DFT results

We ran HSE06 on ditantalum silicide in I4/mcm, no. 140 (-0.8% strain applied along the [100] axis) and found that its mean atomic volume is 16.0 Å³/atom.
When a sulfur substitutional on fluorine (S(F)) in YSnF₇ in P2₁/c, no. 14 (4e Wyckoff site, (x, y, z) = (0.02, 0.74, 0.95)) is calculated with r2SCAN with HSE06 band edges (remark: further charges may be stable), the (0/1-) thermodynamic transition level above the valence band edge is 4.96 eV and the (0/1-) thermodynamic transition level below the conduction band edge is 2.71 eV.
We ran HSE06 on a-SiTaON (28.5 at.% Si, 6.7 at.% Ta, 46.6 at.% O and 18.1 at.% N) (remark: a learned potential made the glass) and found that its theoretical band gap (tail states included) is 3.549 eV.
We ran r2SCAN+U on InTiF₄ in C2/c, no. 15 and found that its magnetic moment on the titanium atom is 0.72 Bohr magnetons.
When Ba₂CeAcSe₄ in P2/m, no. 10 is calculated with r2SCAN+rVV10, the E_form is -2.25 eV atom⁻¹.
We ran HSE06 on a chalcopyrite silver indium telluride(110) slab (outermost layer AgInTe₂, subsurface AgInTe₂, from the bulk band edges) and found that its surface electron affinity (EA) is 4.45 eV.
We ran r²SCAN on NaTmS₂ in R3̄m, no. 166 and found that its static dielectric constant κ is 12.1.
When SrAg₉Al₂ in I4₁/amd, no. 141 is calculated with r²SCAN, the E_form is -0.12 eV atom⁻¹.
When La₂Co₃Al₉ in C2/c, no. 15 is calculated with r²SCAN, the resistivity–mean free path product along the worst axis is 45.4 ×10⁻¹⁶ Ω m².
We ran PET-OMAD-S (machine-learned potential) on Ag₂Sn in Cmcm, no. 63 and found that its E_form is -0.02 eV atom⁻¹.
When Al₃As₂Sb in I4̄m2, no. 119 ((110) plane strained biaxially by +2.25%, remaining dimensions unchanged) is calculated with r²SCAN, the avg. NN distance rNN is 2.548 Å, the shortest Sb–X distance (X in the first shell) is 2.663 Å and the first-shell Sb bond distance (max.) is 2.663 Å.
We ran r²SCAN on Ca3Cr3N5 in P-1 (at 600 K) and found that its 50% thermal conductivity accumulation frequency is 58 cm⁻¹ and its 90% thermal conductivity accumulation frequency is 200 cm⁻¹.
When BaCaBi in I4/mmm, no. 139 is calculated with r2SCAN+rVV10, the interstitial electron count per f.u. is 0.36.
We ran r²SCAN on V₂BN in Cmcm, no. 63 and found that its maximum local magnetic moment is 0.51 Bohr magnetons, its magnetic polarization J is 0.00 T, its absolute spin polarisation at the Fermi level is 0.00 % and its energy of the lowest non-ferromagnetic order relative to the ferromagnetic state is -5 meV per magnetic atom.
We ran r²SCAN on CaLaAg₂ in P4/mmm, no. 123 and found that its interband ε2 at 3 eV is 5.7 and its interband ε2 at 5 eV is 5.8.
When Ba₆Te₃SeS₂ in C2/m, no. 12 is calculated with r2SCAN+rVV10, the elastic tensor component C44 is 30.6 GPa, the elastic tensor component C55 is 30.6 GPa, the elastic tensor component C66 is 21.8 GPa, the elastic tensor component C15 is -10.8 GPa, the elastic tensor component C25 is 10.8 GPa and the elastic tensor component C35 is 0.0 GPa.